formula & symmetry & method & remark & result \\
\hline
Pt2SnVSe6 & Pnnm & r²SCAN+rVV10 & the magnetic order is undecided & total magnetic moment 0.76 μB per formula unit \\
GdRu2B2 & Fddd & HSE & - & total magnetic moment 7.01 μB per formula unit \\
NaCaHoH6 & P-6 & r²SCAN & 4f moments left out & net moment per formula unit 0.00 μB \\
cubic Rh$_6$MgSr$_4$Sb$_6$ & Im$\bar{3}$m, No. 229 & r²SCAN & - & net magnetic moment 0.00 μB/formula unit \\